Simulation summary

According to DFT-PBEsol, orthorhombic SnIn5Ru6 (Cmmm) has a cell volume (Z = 2) of 388.4 Å³ and a volume per atom of 16.18 Å³.
At the r2SCAN+rVV10 level, Na2TiOS2 (P21/c) shows a unit cell volume of 481.7 Å³ and a number of formula units Z of 4.
At the r2SCAN+D3(BJ) level, NbMo3Se6Te2 (P3m1) shows a unit cell volume of 263.5 Å³ and a number of formula units Z of 1.
At the r2SCAN+D3(BJ) level, trigonal SnPdTi6 (P-3) shows a conventional cell volume (24 atoms) of 397.2 Å³.
According to DFT-r2SCAN, B2 potassium hydride (remark: doubtful) has a unit cell volume (2 atoms) of 38.12 Å³.
At the DFT-HSE06 level, orthorhombic RuYO3 (Pnma) shows a unit cell volume (20 atoms) of 227.2 Å³ and a volume per atom of 11.36 Å³.
At the r2SCAN+rVV10 level, half-Heusler MgNaP shows a conventional cell volume (12 atoms) of 251.4 Å³.
According to MS-B86bl, hexagonal RuTaGe (P-6m2) has a cell volume (Z = 1) of 45.45 Å³ and a volume per atom of 15.15 Å³.
According to SevenNet-0 (machine-learned potential), tetragonal Co3Rh3WNb (P-4m2) has a unit cell volume of 107.8 Å³, a number of atoms in the cell of 8 and a volume per atom of 13.48 Å³.
According to DFT-PBE, monoclinic Mg4Ca2As3N (Cm) has a cell volume V of 429.1 Å³, a number of formula units Z of 2 and a volume per atom of 21.45 Å³.
At the DFT-r2SCAN level, monoclinic Ni4Pu (C2/m) shows a cell volume of 406.5 Å³ and a number of atoms in the cell of 30.
According to HISS, rhombohedral lanthanum scandate (R-3) has a cell volume (hexagonal axes, Z = 6) of 427.6 Å³.
According to DFT-r2SCAN, orthorhombic AlIn3P2As2 (Pmm2) has a conventional cell volume of 204.8 Å³ and a number of formula units Z of 1.
At the DFT-HSE06 level, orthorhombic AlGaN2 (Pna2_1) shows a unit-cell volume of 173.9 Å³ and a number of formula units Z of 4.
According to DFT-r2SCAN, tetragonal Pb5Rh2LiK (I4/mcm) has a unit-cell volume (36 atoms) of 947.2 Å³.
According to DFT-r2SCAN, diamond cubic lead has a volume of the unit cell of 332.4 Å³ and a number of atoms in the cell of 8.